Computed values

## AuPd4Sb (space group R-3m)
PET-MAD-S 1.6 (machine-learned potential) results
volume of the unit cell (hexagonal axes): 343.9 Å³
number of formula units Z: 3

## orthorhombic lead titanium oxide (space group Amm2)
GGA-PBEsol results
cell volume V (10 atoms): 123.1 Å³